First-principles data

Q: What does HSE06 give for Ho<sub>4</sub>RuBr<sub>5</sub> (P4<sub>2</sub>/nnm, tetragonal) (remark: 4f levels left out)?
A: The theoretical band-gap energy is 0.75 eV.

Task: estimate the LDA result for Rb2MoF6 (P-3m1) (on the lattice of Cs2MoF6).
Answer: theoretical band-gap energy 0.00 eV

Task: estimate the r2SCAN result for BaZn2SiGe (Imm2) (on the lattice of BaZn2AlGe).
Answer: theoretical band-gap energy 0.00 eV

Q: What does HSE06 give for LiCmSe2 (I41/amd)?
A: The theoretical band-gap energy is 2.48 eV.

Task: estimate the HSE06 result for 4H-carborundum.
Answer: theoretical band-gap energy 3.15 eV
As measured, it has a band gap of 3.2 eV (4H, indirect).

Task: estimate the r2SCAN result for ordered Ta<sub>0.25</sub>Nb<sub>0.75</sub>N (Pmm2, orthorhombic).
Answer: theoretical band-gap energy 0.00 eV

Q: What does HSE06 give for a sheet of NpO2F2 (R-3m) (1 layer)?
A: The theoretical band-gap energy is 3.56 eV.

Task: estimate the PBEsol result for SiO2 (P212121) (+1% biaxial strain in the (001) plane).
Answer: theoretical band-gap energy 5.53 eV
Experiment gives unstrained SiO2 (phase not stated) a band gap of 8.8 eV.

Task: estimate the DD-r2SCANH with spin-orbit coupling result for Ca<sub>2</sub>SnS<sub>4</sub> (Pbam, orthorhombic).
Answer: theoretical band-gap energy 2.03 eV
Experimentally, Ca2SnS4 (orthorhombic) has a band gap of 2.32 eV.

Q: What does r2SCANh give for ordered Hg<sub>0.75</sub>Zn<sub>0.25</sub>Se (R3m, rhombohedral) (-1% biaxial strain in the (11-20) plane)?
A: The theoretical band-gap energy is 0.21 eV.

Task: estimate the HSEsol result for Y<sub>4</sub>Bi<sub>2</sub>AsTe (P2/m, monoclinic).
Answer: theoretical band-gap energy 0.00 eV

Task: estimate the LDA result for PdAgO<sub>2</sub> (Pmmm, orthorhombic) (+1% biaxial strain in the (001) plane).
Answer: theoretical band-gap energy 0.00 eV

Q: What does DD-RSH-CAM with spin-orbit coupling give for CsAg (Fm-3m, cubic)?
A: The theoretical band-gap energy is 1.61 eV.

Q: What does r2SCAN+U give for Ba2MnGe2O7 (P-421m)?
A: The theoretical band-gap energy is 2.61 eV.

Task: estimate the r2SCAN0 result for CsSiS<sub>3</sub> (P-1, triclinic) (+1.5% uniaxial strain along [100], other dimensions held).
Answer: theoretical band-gap energy 4.22 eV

Q: What does AM05 give for ordered HfPtZn<sub>0.75</sub>Cd<sub>0.25</sub> (P-1, triclinic) (+2.4% biaxial strain in the (010) plane)?
A: The theoretical band-gap energy is 0.00 eV.

Task: estimate the r2SCAN+rVV10 result for K2NaAlAs2 (Ibam).
Answer: theoretical band-gap energy 1.70 eV

Q: What does G0W0 with spin-orbit coupling give for TlGeI<sub>3</sub> (Pnma, orthorhombic)?
A: The theoretical band-gap energy is 2.67 eV.

Task: estimate the rVV10+SOC result for NbVB (I4/mmm, tetragonal).
Answer: theoretical band-gap energy 0.00 eV

Task: estimate the HSE06 result for C<sub>3</sub>H<sub>3</sub>F<sub>3</sub>N<sub>4</sub> (P2<sub>1</sub>/c, monoclinic).
Answer: theoretical band-gap energy 5.42 eV

Task: estimate the HSE12 result for ordered Lu<sub>2</sub>CS<sub>0.5</sub>Se<sub>0.5</sub> (P-6m2, hexagonal) (on the lattice of Sc4C2SSe).
Answer: theoretical band-gap energy 0.00 eV

Q: What does SOGGA give for Ag<sub>2</sub>SnSSe<sub>2</sub> (Cmc2<sub>1</sub>, orthorhombic) (+1.12% shear strain between [010] and [100])?
A: The theoretical band-gap energy is 0.00 eV.

Q: What does PBEsol give for Y<sub>2</sub>Zr<sub>2</sub>O<sub>7</sub> (yttrium zirconate) (C2/m, monoclinic)?
A: The theoretical band-gap energy is 4.39 eV.

Task: estimate the LDA result for Pt<sub>3</sub>Te<sub>2</sub>Se<sub>4</sub> (Cm, monoclinic).
Answer: theoretical band-gap energy 0.00 eV

Q: What does HSE06 give for CeCu2Cl6 (R3)?
A: The theoretical band-gap energy is 1.72 eV.

Q: What does HSE06 give for ScIr<sub>2</sub>O<sub>6</sub> (P-31m, trigonal)?
A: The theoretical band-gap energy is 0.00 eV.

Task: estimate the r2SCAN result for Ti<sub>3</sub>Al<sub>4</sub>C<sub>6</sub> (R-3m, rhombohedral).
Answer: theoretical band-gap energy 0.00 eV

Q: What does HSE06 give for C<sub>6</sub>HF<sub>3</sub>N<sub>4</sub> (P2<sub>1</sub>2<sub>1</sub>2<sub>1</sub>, orthorhombic)?
A: The theoretical band-gap energy is 4.43 eV.

Q: What does HSE06+D3 give for As2S2Se (R3m)?
A: The theoretical band-gap energy is 1.20 eV.
In the lab, As2S2Se (amorphous) shows an optical gap of 2.1 eV.

Task: estimate the HSE06 result for CsKAgF<sub>6</sub> (C2, monoclinic).
Answer: theoretical band-gap energy 2.20 eV

Task: estimate the HSE06 result for KTeOF<sub>5</sub> (P1, triclinic).
Answer: theoretical band-gap energy 4.84 eV

Q: What does r2SCAN+rVV10 give for C10H7BrN2O2 (P-1)?
A: The theoretical band-gap energy is 1.65 eV.